DFT results

With AM05, we obtain for monoclinic Mg3In2P4 (space group #15) (under 6 GPa) a calculated minimum direct band gap of 1.145 eV.
With r2SCAN+U, we obtain for cubic NaTl2CrF6 (space group #225) (at T = 300 K) a median mean free path of heat-carrying phonons of 11 nm, a median v_g of heat-carrying phonons of 1.5 km/s and a median lifetime of heat-carrying phonons of 7.6 ps.
With r2SCAN, we obtain for CaHfF6 (space group Cmme) an average atomic basin volume of calcium from Bader analysis of 12.0 Å^3, an average atomic basin volume of hafnium from Bader analysis of 9.1 Å^3 and an average atomic basin volume of fluorine from Bader analysis of 13.4 Å^3.
Calculations on the 193Ir Mössbauer spectrum of Co2RhIr2 (space group P-3m1) with r2SCAN yield a chemical isomer shift of Ir relative to iridium metal of 0.63 mm/s.
Calculations on TiNi4Al5 (space group P4/mmm) (+2% biaxial strain in the (001) plane) with HSE12 yield a calculated band gap of 0.00 eV.
With HSE06, we obtain for tetragonal PbAu2S4 (space group #88) a calculated direct gap E_g^dir of 0.99 eV, a calculated energy gap including spin-orbit interaction of 0.70 eV and a calculated smallest direct gap including spin–orbit coupling (SOC) of 1.01 eV.
With HSE06, we obtain for Cl on O's site in amorphous Sc2O3 (mean over sites) (remark: this method failed its lab check; a learned potential made the glass; the carrier often lies away from the defect) a (0/1+) CTL above the VBM of 4.80 eV, a (0/1+) CTL below the CBM of 0.68 eV, a (1-/0) CTL above the VBM of 4.98 eV, a (1-/0) CTL below the CBM of 0.51 eV, a (1-/1+) CTL above the VBM of 4.89 eV and a (1-/1+) CTL below the CBM of 0.59 eV.
With r2SCAN, we obtain for hexagonal CeAuGe (space group #186) a worst-axis ρ_0λ of 798 ×10⁻¹⁶ Ω m².
With r2SCAN, we obtain for monoclinic Ca3Pd4Sn2 (space group #12) a worst-axis ρ_0λ of 53.2 ×10⁻¹⁶ Ω m².
With r2SCAN+U, we obtain for monoclinic Li2CuNiF6 (space group #14) an E_hull of 26 meV atom⁻¹ and a crystallographic density D_x of 4.13 g cm⁻³.
With r2SCAN, we obtain for a V_Cd^{0} center in CdGeP2 chalcopyrite (Cd-rich) a formation energy before relaxation of 3.33 eV.
Calculations on tetragonal GdCoPb5 (space group #123) with PBEsol+DMFT yield a largest paramagnetic-state d-shell local moment at long times of 0.427 Bohr magnetons, a highest instantaneous on-site magnetic moment of the d electrons of 1.478 Bohr magnetons and an effective mass enhancement of 1.401.
Calculations on conduction-band electrons in orthorhombic MgCdTe2 (space group #26) with HSE06 with spin–orbit coupling yield a maximum S²σ/τ at 900 K for abs(S) ≥ 100 μV/K of 8.3 ×10¹⁰ W/(m K² s).
With r2SCAN+rVV10, we obtain for a-(Hf0.74Ge0.26)O2 (remark: a learned potential made the glass; this method failed its lab check; its conductivities tend to be low) a k_AF (T = 100 K) of 0.378 W/(m K), a k_AF (T = 150 K) of 0.519 W/(m K), a k_AF (T = 200 K) of 0.626 W/(m K), a k_AF (T = 250 K) of 0.706 W/(m K), a k_AF (T = 400 K) of 0.840 W/(m K) and a k_AF (T = 500 K) of 0.882 W/(m K).
With r2SCAN, we obtain for cubic ZrAgAuZn (space group #216) an ω_p of 3.89 eV, a Fermi velocity v_F (rms) of 5.12 ×10⁵ m/s and a resistivity–mean free path product (ρλ) of 17.9 ×10⁻¹⁶ Ω m².
Calculations on orthorhombic Li3CuSe2 (space group #72) with r2SCAN yield a density-of-states mass of conduction electrons of 0.49 m0, an effective conduction band density of states (300 K) of 8.5e+18 per cm³, a ΔE to next CB of 0.44 eV, an effective mass of holes of 1.2 m0, a hole DOS effective mass of 1.5 m0 and a valence band effective density of states N_v at 300 K of 4.7e+19 per cm³.